Simulation summary

compound	space group	functional	remark	result
Th₅Pb₄	P6₃/mcm	r2SCAN	-	total spin moment per formula unit 0.00 μB
RbMgI₃	R3̄	r2SCAN+rVV10	-	total magnetic moment 0.00 μB per formula unit
Ba8Hf8O23(O2)	Pmmm	r2SCAN	-	magnetic moment 0.00 μB/formula unit
VFeCoGe	P4mm	TM	another spin order may be lower	net moment 2.08 μB/formula unit
Mg₂PbAs₂	P3̄m1	r2SCAN+rVV10	-	magnetic moment per formula unit 0.00 μB
BaSrLaFe2O6F	P4/nmm	r2SCAN+U	-	net magnetic moment 0.00 μB per formula unit
Tl3GdS3	P21/m	r2SCAN+rVV10	-	total spin moment 0.00 μB per formula unit
trigonal Rb₂GeF₆	-	HSE06	-	magnetic moment per formula unit 0.00 μB
Hf2RuTl2	I4/mmm	r2SCAN	-	total magnetic moment per formula unit 0.00 μB
InSnTe₂	R3̄m	r2SCAN	-	net magnetic moment 0.00 μB per formula unit
CaCd2Se3	Cc	r2SCAN	-	net moment per formula unit 0.00 μB
Li4FeAs2	Immm	HISS	another spin order may be lower	magnetic moment 3.67 μB per formula unit
Y₃CoZn₂	P4/mmm	r2SCAN+rVV10	another spin order may be lower	total spin moment 0.53 μB per formula unit
Co₃Ni₂Ir₂	C2/m	r2SCAN	-	net moment 9.23 μB per formula unit
CuZrF6	I4/mmm	r2SCAN	-	total magnetic moment 1.00 μB/formula unit
CuFe2InTe4	I-42m	r2SCAN	-	net magnetic moment per formula unit 0.00 μB
La₃GaHf₅Se₃S₁₀	C2/m	PBEsol	-	magnetic moment 0.00 μB per formula unit
FeSb₂	I4/mcm	PBEsol	-	total spin moment per formula unit 1.95 μB
Lu₂Sc₆N₇	Fm3̄m	r2SCAN	-	net moment 0.00 μB/formula unit
Y₂Nb₃Si₄	P2₁/c	r2SCAN	-	net moment 0.00 μB/formula unit
wurtzstannite Cu₂HgGeS₄	-	HSE06	-	net moment per formula unit 0.00 μB
Cs₃RbRa₄Bi₄Te₄O₂₄	P4̄2m	r2SCAN	-	total magnetic moment 0.00 μB per formula unit
Fe₁₂Co₃Ni	Pm3̄m	r2SCAN	another spin order may be lower	magnetic moment per formula unit 38.54 μB
Er₂RhSi₂B	Fddd	r2SCAN+rVV10	4f moments left out	total spin moment 0.00 μB/formula unit